DFT results

r2SCAN meta-GGA run on Ta3W3Mo2 (Immm) finished: elastic stiffness constant C11 = 446 GPa, elastic stiffness constant C12 = 181 GPa, elastic stiffness constant C13 = 170 GPa, elastic stiffness constant C22 = 385 GPa, elastic stiffness constant C23 = 213 GPa, elastic stiffness constant C33 = 416 GPa
r2SCAN meta-GGA run on V2N (Pbcn) finished: elastic stiffness constant C44 = 154 GPa, elastic stiffness constant C55 = 166 GPa, elastic stiffness constant C66 = 161 GPa
r2SCAN meta-GGA run on HoRh6Ge4 (P-6m2) finished: elastic stiffness constant C11 = 303 GPa, elastic stiffness constant C12 = 138 GPa, elastic stiffness constant C13 = 158 GPa, elastic stiffness constant C33 = 276 GPa, elastic stiffness constant C44 = 95.8 GPa
r2SCAN meta-GGA run on YTa2Fe2 (I4/mmm, no. 139) finished: elastic stiffness constant C11 = 196 GPa, elastic stiffness constant C12 = 121 GPa, elastic stiffness constant C13 = 84.9 GPa, elastic stiffness constant C33 = 154 GPa, elastic stiffness constant C44 = 49.2 GPa, elastic stiffness constant C66 = 96.6 GPa
r2SCAN+U run on AgMnV2O7 (C2) finished: elastic stiffness constant C44 = 42.2 GPa, elastic stiffness constant C55 = 49.9 GPa, elastic stiffness constant C66 = 16.8 GPa, elastic stiffness constant C15 = 8.6 GPa, elastic stiffness constant C25 = 24.5 GPa, elastic stiffness constant C35 = 28.4 GPa
r2SCAN meta-GGA run on Sc4AsP2Se (P2/m, no. 10) finished: elastic stiffness constant C44 = 79.0 GPa, elastic stiffness constant C55 = 79.2 GPa, elastic stiffness constant C66 = 67.6 GPa, elastic stiffness constant C15 = -17.5 GPa, elastic stiffness constant C25 = 17.4 GPa, elastic stiffness constant C35 = -0.4 GPa
r2SCAN+rVV10 and r2SCAN run on CuAlGeTe4 (I-4, no. 82) finished: elastic stiffness constant C11 = 60.8 GPa, elastic stiffness constant C12 = 30.6 GPa, elastic stiffness constant C13 = 28.6 GPa, elastic stiffness constant C33 = 58.5 GPa, elastic stiffness constant C44 = 30.3 GPa, elastic stiffness constant C66 = 34.6 GPa
r2SCAN meta-GGA run on Mg4Pt2Ag3 (C2/m, no. 12) finished: elastic stiffness constant C11 = 161 GPa, elastic stiffness constant C12 = 80.2 GPa, elastic stiffness constant C13 = 52.1 GPa, elastic stiffness constant C22 = 158 GPa, elastic stiffness constant C23 = 54.9 GPa, elastic stiffness constant C33 = 166 GPa